{"compound": "Sn₂RuSc₃LaSr", "space_group": "P4/mmm", "method": "r2SCAN", "unit cell volume (Z = 2) [Å³]": 430.9, "volume per atom [Å³]": 26.93}
{"compound": "LiNO₃ (lithium nitrate)", "space_group": "R3̄c", "method": "PBEsol", "conventional cell volume (hexagonal axes) [Å³]": 285.0, "number of atoms in the cell": 30}
{"compound": "Cu₂CoLa₆Ba₃", "space_group": "P3̄1c", "method": "r²SCAN+rVV10", "unit cell volume [Å³]": 902.5, "number of formula units Z": 2}
{"compound": "Cd₂NiY₆", "space_group": "Immm", "method": "r2SCAN", "unit cell volume [Å³]": 990.4, "number of atoms in the cell": 36}
{"compound": "As₇PS₁₂", "space_group": "Pm", "method": "HSE06+D3", "unit-cell volume (20 atoms) [Å³]": 435.7}
{"compound": "ULa₂O₆", "space_group": "C2/m", "method": "r2SCAN", "unit cell volume (18 atoms) [Å³]": 256.3, "volume per atom [Å³]": 14.24}
{"compound": "Au2Ag2SnSb", "space_group": "R3m", "method": "r²SCAN+SOC", "unit-cell volume (hexagonal axes, 18 atoms) [Å³]": 406.5}
{"compound": "Sr₂Nb₂O₇ (strontium pyroniobate)", "space_group": "C2/m", "method": "r2SCAN", "volume of the unit cell (Z = 2) [Å³]": 392.5, "volume per atom [Å³]": 17.84}
{"compound": "ordered CuInS₀.₅Se₁.₅", "space_group": "C2", "method": "PBE", "unit cell volume (16 atoms) [Å³]": 391.7}
{"compound": "Al₇Cu", "space_group": "Fm3̄m", "method": "EAM (force field)", "volume of the unit cell (32 atoms) [Å³]": 512.7, "volume per atom [Å³]": 16.02}
{"compound": "Sc₃MgC", "space_group": "Cmmm", "method": "BEEF-vdW", "unit cell volume (Z = 4) [Å³]": 395.8}
{"compound": "CdHgSTe", "space_group": "R3m", "method": "Stillinger-Weber (force field)", "volume of the conventional unit cell (hexagonal axes) [Å³]": 347.9, "number of formula units Z": 3}
{"compound": "ordered TaPtGa₀.₅Al₀.₅", "space_group": "P4̄m2", "method": "HSE06", "cell volume [Å³]": 109.0, "number of atoms in the cell": 6}
{"compound": "Sn₃Pt₄SrBa₂", "space_group": "P4̄m2", "method": "r2SCAN", "unit cell volume (10 atoms) [Å³]": 256.8}
{"compound": "RhRbP", "space_group": "P4/nmm", "method": "r2SCAN", "cell volume V (Z = 2) [Å³]": 175.7}
{"compound": "FePt (iron platinum)", "space_group": "Pm3̄m", "method": "LDA", "remark": "not the ground state", "unit cell volume [Å³]": 26.47, "number of formula units Z": 1, "volume per atom [Å³]": 13.23}
{"compound": "Zn₅Sb₂Br₄", "space_group": "P31m", "method": "r²SCAN+rVV10", "unit cell volume [Å³]": 334.1, "number of formula units Z": 1}
{"compound": "ordered Ca₀.₅Sr₀.₅SnO₃", "space_group": "I4̄2m", "method": "r²SCAN+rVV10", "unit-cell volume (20 atoms) [Å³]": 255.4, "volume per atom [Å³]": 12.77}
{"compound": "Y3Ni7Ga2", "space_group": "R-3m", "method": "r2SCAN", "unit cell volume (hexagonal axes, 36 atoms) [Å³]": 534.6, "volume per atom [Å³]": 14.85}
{"compound": "SrAg2Ga3", "space_group": "P6/mmm", "method": "PBEsol+D3(BJ)", "cell volume [Å³]": 113.2, "number of atoms in the cell": 6, "volume per atom [Å³]": 18.86}
{"compound": "AlB2-type uranium diboride", "method": "PET-OMat (a learned potential that was trained on PBE), at its own relaxed structure and not DFT's", "volume of the conventional unit cell (3 atoms) [Å³]": 33.03}
{"compound": "Cd3As2", "space_group": "I41/acd", "method": "r²SCAN+D4", "unit cell volume (160 atoms) [Å³]": 4096, "volume per atom [Å³]": 25.60}
{"compound": "Cu₂RuCa₃", "space_group": "Pmmm", "method": "r2SCAN", "unit cell volume (Z = 4) [Å³]": 582.7, "volume per atom [Å³]": 24.28}
{"compound": "RuPdSi2", "space_group": "Fm-3m", "method": "MACE-MPA-0 (machine-learned potential)", "cell volume [Å³]": 212.7, "number of atoms in the cell": 16}
{"compound": "IrLi₈O₆", "space_group": "R3̄", "method": "r2SCAN", "volume of the conventional unit cell (hexagonal axes, Z = 3) [Å³]": 374.9, "volume per atom [Å³]": 8.330}
{"compound": "TiO2-II", "space_group": "Pbcn", "method": "PBEsol", "cell volume [Å³]": 122.0, "number of formula units Z": 4}
{"compound": "NiAlO2", "space_group": "C2/m", "method": "r2SCAN", "volume of the unit cell (16 atoms) [Å³]": 156.2, "volume per atom [Å³]": 9.760}
{"compound": "CuSbSeBr₂", "space_group": "Pnma", "method": "HSE06+D3", "unit-cell volume (20 atoms) [Å³]": 477.0}
{"compound": "TaNb3", "space_group": "P4/mmm", "method": "PET-OMat-S (machine-learned potential)", "cell volume V [Å³]": 73.13, "number of atoms in the cell": 4}
{"compound": "Al₄P₃As", "space_group": "R3m", "method": "PBE", "unit cell volume (hexagonal axes) [Å³]": 515.9, "number of formula units Z": 3}
{"compound": "BeTe", "space_group": "F-43m", "method": "PET-OMAD-S (machine-learned potential)", "unit-cell volume [Å³]": 177.1, "number of atoms in the cell": 8, "volume per atom [Å³]": 22.13}
{"compound": "InAuSTe", "space_group": "R3m", "method": "PBEsol", "conventional cell volume (hexagonal axes, Z = 3) [Å³]": 342.6, "volume per atom [Å³]": 28.55}